Crystal, Symmetry, Theory, Remark, Result, experiment
rhombohedral Ca2Cu12Zn5, #166, the RPA on formation and cohesion (on r2SCAN's orbitals), -, compound formation energy from RPA total energies -0.12 eV/atom; E_coh (RPA) 2.63 eV/atom, -
SrIn2Bi2, P63/mmc, the RPA on formation and cohesion (on r2SCAN's orbitals), from fcc In, compound formation energy from RPA total energies -0.43 eV/atom, -
monoclinic HfO2, -, the RPA on formation and cohesion (on r2SCAN's orbitals), -, compound formation energy from RPA total energies -3.78 eV/atom; E_coh (RPA) 7.53 eV/atom, "formation enthalpy -1113 kJ/mol (monoclinic, 298 K), cohesive energy 7.6959 eV per atom (monoclinic, 0 K)"